[r2SCAN] BaLa2O4 (Cmcm), at 300 K: lattice thermal conductivity (a) = 4.7 W/(m K), lattice thermal conductivity (b) = 2.9 W/(m K), lattice thermal conductivity (c) = 2.4 W/(m K)